Computed values

Ca₂ScIr₄Ge₃ (#115); r2SCAN; volume-specific absorption cross-section σ_abs/V of a small sphere in H₂O (400–700 nm): 14 μm²/μm³; volume-specific absorption cross-section σ_abs/V of a small sphere in H₂O (700–1350 nm): 6.0 μm²/μm³
Ti₄PdN₂ (#63); r2SCAN; Fermi-level density of states: 0.58 per eV per atom